Task: estimate the PBEsol, with HSE06's band energies result for chalcopyrite CdSiP₂.
Answer: acoustic phonons' share of the electrons' resistance, to the nearest 5% 20 %, momentum relaxation time of electrons 100 fs, electron mobility from full matrix elements, along the best axis 600 cm²/(V s), size of the Seebeck coefficient with 10¹⁸ electrons per cm³, by that model 320 μV/K, electrons' density-of-states mass on HSE06's bands 0.36 mₑ and electron mobility in the basal plane, where the crystal is tetragonal, trigonal or hexagonal 600 cm²/(V s)

Q: What does PBEsol, with HSE06's band energies give for Ba2Sc2O5 (Pbam)?
A: The acoustic phonons' share of the electrons' resistance, to the nearest 5% is 5 %, the momentum relaxation time of electrons is 10 fs, the electron mobility from full matrix elements, along the best axis is 22 cm²/(V s), the size of the Seebeck coefficient with 10¹⁸ electrons per cm³, by that model is 450 μV/K, the electrons' density-of-states mass on HSE06's bands is 1.10 mₑ and the weighted electron mobility, the mobility times the density-of-states mass to the power 3/2 is 18 cm²/(V s).

Q: What does PBEsol, with HSE06's band energies give for 1T-PtS₂ (P3̄m1, trigonal)?
A: The acoustic phonons' share of the electrons' resistance, to the nearest 5% is 50 %, the momentum relaxation time of electrons is 92 fs, the electron mobility from full matrix elements, along the best axis is 430 cm²/(V s), the size of the Seebeck coefficient with 10¹⁸ electrons per cm³, by that model is 460 μV/K, the electrons' density-of-states mass on HSE06's bands is 1.39 mₑ and the electron mobility in the basal plane is 430 cm²/(V s).

Q: What does PBEsol, with HSE06's band energies give for chalcopyrite SnMgAs₂?
A: The acoustic phonons' share of the electrons' resistance, to the nearest 5% is 0.00 %, the momentum relaxation time of electrons is 220 fs, the electron mobility from full matrix elements, along the best axis is 3700 cm²/(V s), the size of the Seebeck coefficient with 10¹⁸ electrons per cm³, by that model is 170 μV/K, the electrons' density-of-states mass on HSE06's bands is 0.10 mₑ and the electron mobility in the basal plane, where the crystal is tetragonal, trigonal or hexagonal is 3700 cm²/(V s).

Q: What does PBEsol, with HSE06's band energies give for ZnBaO₂ (P3₁21, trigonal)?
A: The acoustic phonons' share of the electrons' resistance, to the nearest 5% is 5 %, the momentum relaxation time of electrons is 15 fs, the electron mobility from full matrix elements, along the best axis is 72 cm²/(V s), the size of the Seebeck coefficient with 10¹⁸ electrons per cm³, by that model is 330 μV/K, the electrons' density-of-states mass on HSE06's bands is 0.39 mₑ and the acoustic phonons' share of the holes' resistance, to the nearest 5% is 5 %.

Q: What does PBEsol, with HSE06's band energies give for MgS (F4̄3m, cubic)?
A: The acoustic phonons' share of the electrons' resistance, to the nearest 5% is 25 %, the momentum relaxation time of electrons is 37 fs, the electron mobility from full matrix elements, along the best axis is 230 cm²/(V s), the size of the Seebeck coefficient with 10¹⁸ electrons per cm³, by that model is 290 μV/K, the electrons' density-of-states mass on HSE06's bands is 0.28 mₑ and the acoustic phonons' share of the holes' resistance, to the nearest 5% is 40 %.